## Pb3SnSSe3 [Cm]
TM results
remark: doubtful: it includes the strain energy of another functional's geometry
ΔEf: -0.54 eV/atom

## Fe2NiCu [Pmmm]
DFT-r2SCAN results
average volume per atom: 11.4 Å³ per atom

## Rb5Nb2S4Cl9 [Immm]
r2SCAN+rVV10 results
ΔEf: -1.81 eV/atom

## Gd3AlO [P-4m2]
SevenNet-l3i5 (machine-learned potential) results
average volume per atom: 21.9 Å³ per atom

## BaMgVF6 [P-31c]
r2SCAN+U results
Vzz(F): -3.20 ×10²¹ V/m²
quadrupole asymmetry parameter for fluorine: 0.90

## SrSi6N8 [Imm2], N-site vacancy, growth environment most conducive to this defect, lattice site 4c (0.21, 0, 0.56)
r2SCAN with HSE06 band edges results
remark: further charges may be stable
energy of defect formation with the Fermi level at the gap centre: 1.24 eV

## Sc2Te [Pnma], 600 K
DFT-r2SCAN results
remark: metallic, and in good metals electrons carry most of the heat; the lattice part leaves out scattering by electrons, so may be too high
lattice thermal conductivity κL: 1.2 W/m-K
isotopically pure lattice thermal conductivity: 1.2 W/m-K
phonon thermal conductivity κph in grains of size 100 nm: 0.99 W/m-K
phonon thermal diffusivity Dph: 0.68 mm²/s
isochoric volumetric heat capacity: 1.72 MJ/(m³ K)
heat-capacity-weighted anharmonic phonon linewidth as a percentage of frequency: 2.9

## C10H6Br4Cl2CoN2 [P-4b2]
r2SCAN+rVV10 results
net magnetic moment μ: 0.00 μB per atom